Simulation summary

We ran r²SCAN on cubic YNiPdSn (F-43m, cubic) and found that its cell volume (Z = 4) is 289.3 Å³.
We ran r2SCAN+U on rhombohedral Na2NiRhO6 (R3, rhombohedral) and found that its volume of the unit cell (hexagonal axes) is 343.5 Å³ and its number of formula units Z is 3.
When IrSe2 (P42/mnm) is calculated with rSCAN, the unit cell volume is 125.0 Å³ and the number of atoms in the cell is 6.
When monoclinic Mg2Bi2O7 (C2/m, monoclinic) is calculated with GGA-PBEsol, the volume of the unit cell is 326.1 Å³ and the number of formula units Z is 2.
When tetragonal CaMn2Ga2 (I4/mmm, tetragonal) is calculated with MACE-MPA-0 (machine-learned potential), the volume of the conventional unit cell (10 atoms) is 185.9 Å³.
When InGaAl2B2Sb6 (C2) is calculated with HISS, the volume of the unit cell (24 atoms) is 615.2 Å³.
We ran GGA-PBE on orthorhombic Pb4SSeTe2 (Pmm2, orthorhombic) and found that its cell volume V is 254.8 Å³ and its number of formula units Z is 1.
We ran r²SCAN on Ba2LaTaO6 (P21/c) and found that its unit cell volume (20 atoms) is 323.7 Å³.
When GaAlNSb (P3m1) is calculated with GGA-PBEsol, the unit cell volume is 74.40 Å³ and the number of formula units Z is 1.
When Sr2Co2O5 (Ima2) is calculated with BEEF-vdW, the unit cell volume is 489.2 Å³ and the number of formula units Z is 4.
We ran r2SCAN+rVV10 on Cs2Cu4Te9 (R3) and found that its cell volume (hexagonal axes, Z = 3) is 1522 Å³ and its volume per atom is 33.83 Å³.
We ran GGA-PBE on Rb2Au2Zr2PN3 (Fmm2) and found that its volume of the conventional unit cell is 1056 Å³, its number of formula units Z is 4 and its volume per atom is 26.39 Å³.